{"formula": "Na2TlOsBr8", "sg": "P2/m", "xc": "r2SCAN+rVV10", "unit cell volume (12 atoms) [Å³]": 343.0}
{"formula": "zinc blende BeTe", "xc": "DFT (r2SCAN)", "unit cell volume (Z = 4) [Å³]": 181.6}
{"formula": "Cd3Zn3As4", "sg": "P-42m, tetragonal", "xc": "DFT-PBE", "unit cell volume [Å³]": 239.9, "number of formula units Z": 1, "volume per atom [Å³]": 23.99}
{"formula": "Pd2P", "sg": "Fm-3m, cubic", "xc": "PET-OMat-S (machine-learned potential)", "unit cell volume (12 atoms) [Å³]": 187.9}
{"formula": "Ti3Cr2N5", "sg": "C2/m, monoclinic", "xc": "PET-OMat-S (machine-learned potential)", "unit cell volume (20 atoms) [Å³]": 184.9}
{"formula": "defect chalcopyrite HgAl2Te4", "xc": "r2SCAN+rVV10", "unit cell volume [Å³]": 449.8, "number of formula units Z": 2}
{"formula": "InGa2Sb2As", "sg": "Imm2, orthorhombic", "xc": "DFT (r2SCAN)", "unit cell volume [Å³]": 344.1, "number of atoms in the cell": 12}
{"formula": "Tl2InGaTe4", "sg": "I-42m, tetragonal", "xc": "r2SCAN+rVV10", "unit cell volume [Å³]": 508.2, "number of formula units Z": 2}
{"formula": "ScHf2Sb", "sg": "Cmcm, orthorhombic", "xc": "DFT (r2SCAN)", "unit cell volume [Å³]": 367.8, "number of atoms in the cell": 16, "volume per atom [Å³]": 22.99}
{"formula": "Cu2In2O5", "sg": "P63/mmc, hexagonal", "xc": "MACE-MPA-0 (machine-learned potential)", "unit cell volume (Z = 2) [Å³]": 236.9}
{"formula": "Cs2PdTe2", "sg": "Immm, orthorhombic", "xc": "SG4", "unit cell volume (Z = 2) [Å³]": 371.7}
{"formula": "Cu2InGaO4", "sg": "P-3m1, trigonal", "xc": "MACE-MPA-0 (machine-learned potential)", "unit cell volume [Å³]": 103.6, "number of formula units Z": 1}
{"formula": "InAl3As2P2", "sg": "P3m1, trigonal", "xc": "DFT (r2SCAN)", "unit cell volume [Å³]": 183.4, "number of formula units Z": 1}
{"formula": "Ba4FeCoO6", "sg": "C2/m, monoclinic", "xc": "r2SCAN+rVV10", "unit cell volume [Å³]": 403.8, "number of formula units Z": 2}
{"formula": "Ga2In2As3Sb", "sg": "Fmm2, orthorhombic", "xc": "DFT (LDA)", "unit cell volume [Å³]": 839.6, "number of atoms in the cell": 32, "volume per atom [Å³]": 26.24}
{"formula": "LiSnF5", "sg": "C2/c", "xc": "DFT (r2SCAN)", "unit cell volume [Å³]": 388.6, "number of formula units Z": 4, "volume per atom [Å³]": 13.88}
{"formula": "AlAsO4", "sg": "Pbcn, orthorhombic", "xc": "DFT (r2SCAN)", "unit cell volume [Å³]": 208.1, "number of formula units Z": 4}
{"formula": "HoPt2In", "sg": "P63/mmc, hexagonal", "xc": "DFT (r2SCAN)", "unit cell volume [Å³]": 159.4, "number of formula units Z": 2}
{"formula": "TaW2Mo", "sg": "Imm2", "xc": "EAM (force field)", "unit cell volume [Å³]": 130.4, "number of atoms in the cell": 8, "volume per atom [Å³]": 16.30}
{"formula": "PuS", "sg": "Pm-3m", "xc": "SOGGA", "unit cell volume (2 atoms) [Å³]": 37.06, "volume per atom [Å³]": 18.53}
{"formula": "Pb2SeTe", "sg": "R3m, rhombohedral", "xc": "PET-OMAD-S (machine-learned potential)", "unit cell volume (hexagonal axes) [Å³]": 376.5, "number of formula units Z": 3}
{"formula": "Mg12Ni3O16", "sg": "I4/mmm, tetragonal", "xc": "r2SCAN+U", "unit cell volume [Å³]": 584.0, "number of formula units Z": 2}
{"formula": "MgFe3O2(PO4)2", "sg": "P21/c, monoclinic", "xc": "r2SCAN+U", "unit cell volume [Å³]": 353.9, "number of atoms in the cell": 32}
{"formula": "TaPt4Zn3", "sg": "P4/mmm, tetragonal", "xc": "DFT (r2SCAN)", "unit cell volume (8 atoms) [Å³]": 117.4, "volume per atom [Å³]": 14.67}
{"formula": "MnIn8Si7O28", "sg": "Cm, monoclinic", "xc": "B3LYP", "unit cell volume (88 atoms) [Å³]": 1089}
{"formula": "CaAl2Sb2O7", "sg": "R-3, rhombohedral", "xc": "hybrid DFT (HSE06)", "unit cell volume (hexagonal axes, Z = 3) [Å³]": 544.3}
{"formula": "Ga2GeSe", "sg": "I-42d, tetragonal", "xc": "HSEsol", "unit cell volume [Å³]": 371.8, "number of formula units Z": 4, "volume per atom [Å³]": 23.24}
{"formula": "PbSb", "sg": "P4/mmm, tetragonal", "xc": "PET-OMat-S (machine-learned potential)", "unit cell volume [Å³]": 64.22, "number of formula units Z": 1}
{"formula": "K2MnSe2", "sg": "Ibam", "xc": "PET-OMat-S (machine-learned potential)", "remark": "not the ground state", "unit cell volume (Z = 4) [Å³]": 623.3}
{"formula": "LiCuGa2Se4", "sg": "I-42m, tetragonal", "xc": "DFT (r2SCAN)", "unit cell volume [Å³]": 358.8, "number of atoms in the cell": 16, "volume per atom [Å³]": 22.42}
{"formula": "Pt4Bi3SbAs4", "sg": "R3, rhombohedral", "xc": "DFT (r2SCAN)", "unit cell volume (hexagonal axes, Z = 3) [Å³]": 771.6}
{"formula": "CaRhP", "sg": "I41md, tetragonal", "xc": "DFT (r2SCAN)", "unit cell volume (Z = 4) [Å³]": 228.6, "volume per atom [Å³]": 19.05}